Calculated properties

According to SevenNet-0 (machine-learned potential), ScRhPd2 (space group P4/mmm) has an enthalpy of formation of -0.77 eV atom⁻¹. According to r2SCAN+rVV10, MgPu2Br6 (space group C2/m) has a total magnetic moment per atom of 1.33 Bohr magnetons per atom. According to r2SCAN with spin–orbit coupling, NaLiCu2I4 (space group I-42m) has a SO split-off energy of 0.28 eV, an energy separation of the spin-split valence bands of 0.00 meV, an α (VB spin splitting) of 0.13 eV Å and a spin-splitting energy ΔE (CB) of 0.00 meV. According to DFT (r2SCAN), SnB4S7 (space group Pmn21) has a maximum thickness-shear-mode (TSM) coupling coefficient k² of 1.4 %, a maximum effective transverse piezoelectric coefficient e31,f of 0.22 C/m² and a highest piezoelectric harvester figure of merit of 0.45 GPa. According to r2SCAN+rVV10, RbNaPu2Br8 (space group P2/m) has an enthalpy of formation of -1.87 eV atom⁻¹. At the DFT (r2SCAN) level, the (211) surface plane of antiperovskite Co3CuN shows a surface formation energy of 2.11 J m-2. According to r2SCAN shifted to the HSE06 gap with spin–orbit coupling, Pb2MgSnCl8 (space group P2/m) has a threshold energy for direct absorption of 1 per micrometer of 3.47 eV, a calculated blueshift of the absorption onset from the bandgap of 0.25 eV, a threshold energy for direct absorption of 10 per micrometer of 3.66 eV, an optical absorption coefficient for vertical transitions at a wavelength of 589 nm of 0.00 per μm and a maximum theoretical PV efficiency for a 0.5-micrometer-thick absorber (direct absorption only) of 1.2 %. According to DFT (r2SCAN), Rb2K3InPb8 (space group R-3m) has an average Bader volume of Rb of 32.1 Å3, an average Bader volume of K of 26.2 Å3, an average Bader volume of In of 31.9 Å3 and an average Bader volume of Pb of 46.6 Å3. At the DFT (PBEsol) level, CaCoNiSi2 (space group I-4m2) shows a mean atomic volume of 14.7 Å3/atom. According to DFT (r2SCAN), Ti2Ni9Ir (space group C2/m) has a total spin magnetization with SOC of 1.60 μB per formula unit. According to DFT (r2SCAN), Sr3Zn2Ga9 (space group Immm) has a CIELAB lightness L* of 84, a CIELAB a* (+ red, − green) of -1, a b* value of 0.00 and a CIELAB chroma C* of 1. According to DFT (r2SCAN), Ca3Mg2Ga4 (space group C2/m) has a bulk modulus B0 of 42 GPa. At the r2SCAN+rVV10 level, RbMnAs (space group P4/nmm) (at 300 K) shows a phononic part of the thermal conductivity of 4.2 W/(m·K), a monoisotopic lattice thermal conductivity of 4.3 W/(m·K), a κ_lat (grain size 100 nm) of 3.0 W/(m·K), a lattice thermal diffusivity of 2.8 mm²/s, a ρc_v of 1.53 MJ/(m³ K) and an anharmonic linewidth/frequency (heat-capacity-weighted, %) of 1.2. At the DFT (r2SCAN) level, the (101) surface plane of melilite-type Y2Be2GeO7 (outermost layer BeO (out of BeO2), subsurface O (out of BeO2) and YO, from the bulk band edges) shows a conduction band minimum below the vacuum level of 2.05 eV. At the Slack's formula on r2SCAN+rVV10's elastic constants level, CsRbCdSnTe4 (space group Fdd2) shows a κL (Slack, 300 K) of 0.2 W/(m·K). At the hybrid DFT (HSE06) level, the neutral sulfur vacancy (site 4 of 5) in MgZn5S5Se (space group R3m) (36-atom cell, from the pure elements) shows a ΔEf of 4.12 eV. According to DFT (r2SCAN), SrAu2Sn2 (space group P4/nmm) has an ε″ (interband, 3 eV) of 12 and an ε″ (interband, 5 eV) of 5.4. At the DFT (r2SCAN) level, PrGdV2O8 (space group I-4m2) shows a shortest V–O bond length of 1.71 Å, a shortest Gd–O bond length of 2.38 Å and a shortest Pr–O bond length of 2.41 Å. According to r2SCAN+U, TiMo(PO4)3 (space group R3c) has an energy above the ground-state hull of 19 meV atom⁻¹ and a volumetric mass density of 3.09 g cm⁻³. According to DD-RSH-CAM, carbon substituting for oxygen in CaSe2O5 (space group Pbca) (site 8c at 0.21 0.21 0.01) (remark: further charges may be stable) has a charge-state transition level (4+/3+) referenced to the VBM of 2.13 eV, a charge-state transition level (4+/3+) under the CBM of 4.45 eV, a charge-state transition level (3+/2+) referenced to the VBM of 2.26 eV, a charge-state transition level (3+/2+) under the CBM of 4.32 eV, a charge-state transition level (2+/+) referenced to the VBM of 2.44 eV and a charge-state transition level (2+/+) under the CBM of 4.14 eV. At the r2SCAN+U level, perovskite NaUO3 shows a u_rms(O) along a at 298 K of 0.101 Å, an O rms displacement from equilibrium along b, ⟨u_b²⟩^(1/2), at 298 K of 0.102 Å and an O c-axis RMS displacement at 298 K of 0.097 Å. According to DFT (r2SCAN), Mg2AgAu (space group P4/mmm) has a dip position in the reflection spectrum of 660 nm and a reflectance at the local minimum of the reflection spectrum of 76 %. According to DFT (r2SCAN), WRh (space group Pmma) has a G-modulus of 151 GPa and a tensile modulus of 390 GPa. According to DFT (r2SCAN), ScNb3C4 (space group Cmmm) has a Vzz(Sc) of 0.28 ×10²¹ V/m², a Sc-site field-gradient asymmetry parameter of 0.19, an absolute value of eQV_zz/h at the scandium nucleus of 1.50 MHz and a highest nuclear quadrupole resonance frequency of scandium of 0.321 MHz.